First-principles data

We ran r2SCAN shifted to the HSE06 gap on Al3RhS6 (space group R-3) and found that its refractive index at 589 nm (across c) is 3.25 and its refractive index at 589 nm (along c) is 3.77. We ran HSE on Cl5Fr4Tl (space group I4) and found that its calculated least direct gap is 5.15 eV, its calculated band gap with spin-orbit coupling is 4.81 eV and its calculated least direct gap with spin-orbit coupling is 4.84 eV.